Formula & Space group & Case & Method & Remark & Result \\
\hline
Rh$_{3}$TaTi$_{2}$ & No. 123 & - & r2SCAN meta-GGA & - & plasma frequency 4.78 eV; root-mean-square Fermi velocity 3.51 ×10⁵ m/s; interconnect figure of merit ρλ 8.55 ×10⁻¹⁶ Ω m²; plasma frequency along the direction where it is lowest 4.67 eV; maximum plasma frequency 4.83 eV; product of resistivity and electron mean free path along the most favourable axis 8.31 ×10⁻¹⁶ Ω m² \\
BaCl$_{3}$H & No. 14 & - & r2SCAN+rVV10 & - & V/N 25.4 Å³ per atom \\
LaMgZn & No. 189 & - & r2SCAN meta-GGA & - & V/N 25.2 Å³ per atom \\
CaTaO$_2$N & Pmc2$_1$ & - & r2SCAN meta-GGA & - & theoretical nonpolar reference bandgap 1.48 eV \\
Sn$_{4}$SrTe$_{5}$ & No. 71 & conduction electrons & HSE06+SOC & - & Seebeck coefficient α for a doping density of 1e+18/cm³ at 900 K -133 μV K⁻¹; Seebeck coefficient α for a doping density of 1e+19/cm³ at 900 K -378 μV K⁻¹; Seebeck coefficient α for a doping density of 1e+20/cm³ at 900 K -231 μV K⁻¹; Seebeck coefficient α for a doping density of 1e+21/cm³ at 900 K -118 μV K⁻¹ \\
B$_{2}$PRu$_{5}$Ta$_{2}$ & No. 127 & - & r2SCAN meta-GGA & - & mean Ta Bader volume 12.6 Å3; mean Ru Bader volume 14.3 Å3; mean B Bader volume 7.2 Å3; mean P Bader volume 12.4 Å3 \\
K$_{3}$PaS$_{6}$Sn$_{2}$ & No. 12 & W$_{Pa}$ & r2SCAN+rVV10 with HSE06 band edges & - & number of unpaired electrons in the +1 charge state 0.00; number of unpaired electrons in the 0 charge state 1; number of unpaired electrons in the -1 charge state 2; number of unpaired electrons in the -2 charge state 3 \\
Li7Ti5O12 & P1 & - & r2SCAN+U & - & hole band mass in a direction inclined at 4° to [100] 2.5 m_e; hole mass 10° off the (010) normal 2.8 m_e \\
CaAg on 4H-SiC(0001) & - & - & r2SCAN with HSE06 band edges & this method failed its lab check & electron barrier height 1.27 eV; hole barrier height 1.87 eV \\
Bi$_{2}$Cs$_{2}$RbTl & No. 72 & - & r2SCAN+rVV10 & - & V/N 46.9 Å³ per atom \\
LaAuAl4Si2 & R-3m & - & r2SCAN meta-GGA & - & bulk modulus 91 GPa \\
AuBa$_{8}$Sb$_{5}$ & No. 82 & - & r2SCAN+rVV10 & - & elastic shear modulus 17.1 GPa; E 42.8 GPa; Poisson ratio 0.25; density 5.62 g/cm^3; bulk modulus B 28.9 GPa; universal anisotropy factor A$_{U}$ 0.35 \\
CoGa$_{5}$V & No. 123 & - & r2SCAN meta-GGA & - & highest spin moment in any atom-centred sphere 1.85 μB \\
Ba$_{3}$Cl$_{2}$O$_{5}$W & No. 63 & - & r2SCAN shifted to the HSE06 gap & - & refractive index n along [100] at λ = 589 nm 1.88; refractive index along the b axis at 589 nm 1.85; real part of the refractive index for E ∥ c at 589 nm 1.89 \\
NaMoH2F8 & Cccm & - & r2SCAN+U & - & hole effective mass along a 36 m_e \\
B$_{4}$Mn$_{2}$Sc & No. 71 & - & r2SCAN meta-GGA & - & C11 502 GPa; C12 72.3 GPa; C13 63.4 GPa; C22 356 GPa; C23 103 GPa; C33 480 GPa \\
YNbRh2Bi2 & Pmn21 & - & r2SCAN meta-GGA & - & energy above the convex hull 0.0 meV atom⁻¹; E$_{coh}$ 5.00 eV/atom; density 9.98 g/cm^3; formation energy with SOC -0.617 eV/atom \\
MgCdSe2 & P-4m2 & - & r2SCAN meta-GGA & - & hole Fröhlich coupling constant 1.3; Fröhlich α for electrons 0.61 \\
BaHfO$_{9}$Si$_{3}$ & No. 188 & absolute temperature 600 K & r2SCAN meta-GGA & - & phonon thermal conductivity (κ$_{ph}$) 1.6 W/m-K; isotopically pure κ$_{ph}$ 1.6 W/m-K; polycrystalline lattice thermal conductivity (100 nm grain size) 1.4 W/m-K; lattice thermal diffusivity 0.62 mm²/s; isochoric heat capacity Cv 2.54 MJ/(m³ K); anharmonic phonon linewidth as a percentage of phonon frequency (weighted by heat capacity) 4.0 \\
ClKORb$_{2}$ & No. 63 & - & HSE06 hybrid DFT & - & V/N 29.6 Å³ per atom \\
MoNiZr$_{4}$ & No. 216 & - & r2SCAN meta-GGA & - & g(E$_{F}$) 0.80 per eV per atom \\
Ca$_{2}$H$_{2}$O$_{3}$ & No. 164 & +0.8% [11$\bar{2}$0] uniaxial strain & GLLB-SC & - & electron effective mass m* 0.58 m_e \\
I$_{3}$Sc & No. 148 & 2D sheet, thickness of 3 layers & rVV10 & - & cleaving energy 0.29 J m⁻² \\
BiBr$_{3}$ & No. 12 & - & HSE06 hybrid DFT & - & theoretical energy band gap 3.45 eV \\